{"formula": "intermetallic Ti₅In₂(311̄) surface", "sg": "C2/m", "xc": "r2SCAN", "work function [eV]": 4.31}